First-principles data

GaAsS4 (space group I-4) / HSE06 hybrid DFT / computed Eg^dir 3.340 eV / VRH shear modulus G 14.47 GPa / Hill-averaged Young's modulus 35.17 GPa / elastic tensor component C11 38.26 GPa / elastic tensor component C12 0.19 GPa / elastic tensor component C13 20.34 GPa
LaSn₂BiO₆ (space group R-3), ε_[11-20] = +1%, uniaxial / r2SCAN meta-GGA / average volume per atom 16.7 Å^3/atom
F-43m GaAs (100)/I4/mmm Ca₂ZnN₂ (001) heterostructure / r2SCAN+rVV10 with HSE06 band edges / ΔEv (GaAs relative to Ca₂ZnN₂) 0.583 eV / ΔEc (GaAs relative to Ca₂ZnN₂) 0.290 eV
Ta₂IrPd (space group P4/mmm) / r2SCAN meta-GGA / single-crystal elastic constant C11 445 GPa / single-crystal elastic constant C12 140 GPa / single-crystal elastic constant C13 166 GPa / single-crystal elastic constant C33 419 GPa / single-crystal elastic constant C44 130 GPa / single-crystal elastic constant C66 37.8 GPa
ZrAgZn (space group P-6m2) / r2SCAN meta-GGA / lowest Γ-point phonon frequency excluding acoustic modes (imaginary reported as negative) 84.31 cm-1
MoTe₂ (space group P-6m2), molybdenum-site neodymium, on the 1a site, fractional coordinates 0, 0, 0 / r2SCAN+rVV10 with HSE06 band edges (remark: further charges may be stable; 4f levels left out) / (+1/0) level relative to the valence band maximum 0.16 eV / (+1/0) level's depth below the conduction band minimum 1.12 eV / (0/−1) level relative to the valence band maximum 0.46 eV / (0/−1) level's depth below the conduction band minimum 0.82 eV
CaNiCu (space group Imma) / r2SCAN meta-GGA / Drude plasma frequency 3.6 eV / rms electron speed at EF 0.49 ×10⁶ m/s / logarithmic average phonon frequency ω_log 15 meV / Allen–Dynes root-mean-square phonon frequency ω2 17 meV / product λ⟨ω²⟩ of electron-phonon coupling strength and mean-square phonon energy 48 meV² / phonon energy at which the cumulative electron-phonon coupling λ(ω) reaches half its total 16 meV
rutile CrO₂ / r2SCAN meta-GGA / longitudinal wave velocity vl 9.20 km s⁻¹ / shear wave velocity 5.01 km s⁻¹ / Debye temperature (ΘD) 773 K
C₁₆H₁₁BrO (space group Pc) / r2SCAN+rVV10 / effective mass of holes in the b direction 1.0 mₑ / hole eff. mass (a direction) 8.7 mₑ
Sr₂ZnSbAs (space group Cmc2₁) / r2SCAN+rVV10 / Ps 31.5 μC/cm2 / ferroelectric switching barrier (upper bound) 59.5 meV/atom / upper bound on the polar well depth 46.1 meV/atom / upper limit on the intrinsic ferroelectric switching field Esw 31.8 MV/cm / E_nonpolar − E_polar 46.1 meV/atom
Sc8Zr2ZnIn (space group I4/mmm) / MS-PBEl / DOS within ~0.4 eV of EF 1.255 states/eV per atom
RbKH₂Cl₄ (space group I422) / DFT (PBEsol) / electron effective mass 0.42 mₑ